Computed values

Within r²SCAN, Sc7GeS5 [Cmcm, #63] is found to have a formation energy of -1.81 eV per atom.

Within HSE, K2CdSnTeSeS2 [Cm, #8] is found to have a calculated least direct gap of 2.75 eV, a calculated band gap with spin-orbit coupling of 2.67 eV, a density of 4.03 g/cm³ and an energy above competing phases of 32 meV/atom.

TlPH2Se2 [C2/m, #12] was studied in r2SCAN+rVV10 shifted to the HSE06 gap, where its calculated onset above band gap equals 0.29 eV, its onset of direct absorption at 10 per μm equals 3.12 eV, its direct absorption at 589 nm equals 0.00 per μm and its efficiency of an ideal solar cell 0.5 μm thick by direct absorption equals 9.7 %.

AgZn2AlS4 [I-42m, #121] (T/K = 300) was studied in r²SCAN, where its frequency below which heat is carried (50%) equals 31 cm-1 and its frequency below which heat is carried (90%) equals 104 cm-1.

Sr3RhSb2 [Pnma, #62] was studied in r2SCAN+rVV10, where its nearest neighbours (Rh–Sb) equals 2.72 Å and its nearest neighbours (Sr–Rh) equals 3.11 Å.

Within r2SCAN shifted to the HSE06 gap, YAg3S3 [R-3, #148] is found to have a refractive index at long wavelengths of 2.66, an electronic permittivity of 7.05, a refractive index at 589 nm of 2.97, a birefringence at long wavelengths of 0.062, a birefringence at 589 nm of 0.039 and an onset of direct absorption at 1 per μm of 2.29 eV.

CaSiP2 [P41212, #92] was studied in r²SCAN, where its isochoric specific heat at 298 K equals 0.659 J/(g K).

Interstitial Ni diffusion in orthorhombic disilicon dinitride oxide (q=0) was studied in r²SCAN (remark: this method missed its lab check), where its migration barrier (along [0 0 1]) equals 0.66 eV.

Tc7N [R-3, #148] (spin-orbit: if heavy) was studied in isotropic Eliashberg theory in r2SCAN, where its superconducting temperature by isotropic Eliashberg theory equals 13.0 K.

Within r²SCAN, BaYPdNiO5 [P4mm, #99] is found to have a density of 6.752 g/cm³, a mean distance to the nearest neighbour of 2.095 Å, a lattice constant a of 3.904 Å, a lattice constant c of 7.605 Å and a mean distance from the Pd site to its 5 nearest neighbours of 2.044 Å.

Within r²SCAN, CaRhP [P21/c, #14] is found to have a nearest neighbours (Rh–P) of 2.25 Å and a nearest neighbours (Ca–Rh) of 2.99 Å.

PdAg2Au [P4/mmm, #123] was studied in r²SCAN, where its states at the Fermi level per eV per atom of its element (Pd 4d) equals 0.20, its states at the Fermi level per eV per atom of its element (Ag 4d) equals 0.058 and its states at the Fermi level per eV per atom of its element (Au 5d) equals 0.081.

Ce5CuSn3 [P63/mcm] was studied in r²SCAN, where its cohesive energy equals 4.35 eV/atom, its density equals 7.09 g/cm³ and its formation energy with spin-orbit coupling equals -0.615 eV/atom.

Within r²SCAN, Bi3(TeO6)(BO3) [P63, #173] is found to have a non-polar reference's energy above the crystal of 540 meV/atom.

SnPtS4 [P-3m1, #164] (under 0.5 GPa) was studied in LDA, where its calculated smallest direct gap equals 1.327 eV.

Within r2SCAN+rVV10, CrSe3 [P21/m, #11] is found to have a Curie Weiss temperature of 229 K.

Within r2SCAN+rVV10, Rb2NpO4 [I4/mmm] is found to have a shear modulus of 26 GPa and a Young's modulus of 70 GPa.

A dilute Cu solute in NbW8 [I4/mmm, #139] was studied in r²SCAN, where its heat of solution of Cu equals 1.84 eV, its heat of solution of Cu at saturation equals 1.84 eV, its change of volume by one atom of Cu equals -4.8 Å³ and its excess of the heat at saturation over that from the element equals 0.00 eV.

Within SevenNet-0 (machine-learned potential), Rb2Li2SeTe [P4mm, #99] is found to have a formation energy of -1.13 eV per atom.

HgGa2O4 [Fd-3m, #227] was studied in r²SCAN, where its nearest neighbours (Ga–O) equals 2.01 Å and its nearest neighbours (Hg–O) equals 2.19 Å.

NiP2Se7 [C2] was studied in r²SCAN, where its calculated band gap equals 0.36 eV.

Within r2SCAN+rVV10, C12H7N2O7Pr [Cc, #9] is found to have an elastic constant (C11) of 80.2 GPa, an elastic constant (C12) of 32.1 GPa, an elastic constant (C13) of 26.9 GPa, an elastic constant (C22) of 80.6 GPa, an elastic constant (C23) of 26.9 GPa and an elastic constant (C33) of 32.3 GPa.

Tl2Ba2O5 [Pnma, #62] was studied in r²SCAN, where its energy above hull equals 0.0 meV/atom, its cohesive energy equals 4.26 eV/atom, its density equals 7.67 g/cm³ and its formation energy with spin-orbit coupling equals -1.754 eV/atom.

Within r2SCAN+rVV10, CaLa5Se8 [I-4, #82] is found to have a bulk modulus of 66 GPa.